PBEsol gives Al2BP3 [P3m1] (-0.8% biaxial strain in the (0001) plane) a lowest ω_opt(Γ) (< 0 if imaginary) of 87.37 cm-1, a Tr(κL)/3 at 300 K of 33.31 W/(m·K), a 300 K lattice thermal conductivity (LTC) transverse to the c axis of 33.80 W/(m·K), a lattice thermal conductivity in the c direction at 300 K of 32.32 W/(m·K) and an isotropic average of the lattice thermal conductivity tensor at 300 K in the absence of isotopic disorder of 33.47 W/(m·K).
r2SCAN+rVV10 gives Ti8CaBa7O24 [R3m, no. 160] a volumetric mass density of 5.80 g/cc, an energy relative to competing phases of 13 meV atom⁻¹ and an E_coh of 6.62 eV/atom.
r2SCAN, of the electrons alone gives marcasite iron(II) disulfide [Pnnm, no. 58] an index of refraction of 3.909 and a Δn of 0.357. In experiments on FeS2 (Pa-3), the refractive index is 2.6 (at 550 nm).
PBE gives Co2H [Pnnm, no. 58] a volumetric mass density of 8.34 g/cc, an energy relative to competing phases of 19 meV atom⁻¹, an E_coh of 4.08 eV/atom and an electronic DOS g(EF) of 0.64 per eV per atom.